NiCo3O8 (R-3m) by r²SCAN+U+rVV10 => Ni-projected ⟨ωph⟩ 375 cm^-1, Co-projected ⟨ωph⟩ 350 cm^-1, O-projected ⟨ωph⟩ 515 cm^-1
Sm3Ga5O12 (Ia-3d) by r2SCAN => Sm-projected ⟨ωph⟩ 144 cm^-1, Ga-projected ⟨ωph⟩ 245 cm^-1, O-projected ⟨ωph⟩ 453 cm^-1
Ag3MnF7 (Cm) by r²SCAN+U => average phonon frequency 211 cm^-1, Debye temperature from the mean lattice vibrational frequency 404 K, width of the widest forbidden frequency range between phonon bands 68 cm^-1, zero-point energy correction 39.2 meV/atom, specific heat at constant volume at 298 K 0.480 kJ/(kg K)
Bi(HSeO3)(SeO3) (Cc) by r²SCAN+rVV10 => Bi-projected ⟨ωph⟩ 96 cm^-1, H-projected ⟨ωph⟩ 1640 cm^-1, Se-projected ⟨ωph⟩ 249 cm^-1, O-projected ⟨ωph⟩ 416 cm^-1